Calculated properties

According to r2SCAN+rVV10, CsLiReBr6 [P-31c] has a Re spin moment magnitude (with SOC) of 1.92 μB. According to r²SCAN, Ag2Cu2NpS4 [C2/m] has a Np spin moment magnitude (with SOC) of 2.81 μB. According to r²SCAN, SrPdSbO6 [P312] has a Pd spin moment magnitude (with SOC) of 0.24 μB and a total spin magnetic moment with spin-orbit coupling of 0.99 μB per formula unit. According to r²SCAN, Ni5Pt4 [I4/mmm] has a Pt spin moment magnitude (with SOC) of 0.35 μB and a total spin magnetic moment with spin-orbit coupling of 5.54 μB per formula unit. According to r2SCAN+rVV10, Cs3PbNp3S8 [R-3m] has a Np spin moment magnitude (with SOC) of 3.04 μB and a total spin magnetic moment with spin-orbit coupling of 9.59 μB per formula unit. According to r²SCAN, Ta4CrMn3 [P4/mmm] has a Cr spin moment magnitude (with SOC) of 0.99 μB and a total spin magnetic moment with spin-orbit coupling of 0.77 μB per formula unit. At the r²SCAN level, Fe2Rh5Ir2 [P-1] shows a Fe spin moment magnitude (with SOC) of 3.20 μB. According to r2SCAN+U+rVV10, Cs2PbMnCl6 [Fm-3m] has a Mn spin moment magnitude (with SOC) of 4.45 μB. At the r2SCAN+rVV10 level, NpI4Cl [I4/m] shows a Np spin moment magnitude (with SOC) of 2.46 μB. According to r²SCAN, Sc5NpN6 [C2/m] has a Np spin moment magnitude (with SOC) of 2.29 μB. At the r²SCAN level, Ni5Ir2Zn [Fmm2] shows an Ir spin moment magnitude (with SOC) of 0.46 μB and a total spin magnetic moment with spin-orbit coupling of 3.67 μB per formula unit. According to r2SCAN+U, PaHfMoO6 [P-31c] has a Mo spin moment magnitude (with SOC) of 1.86 μB.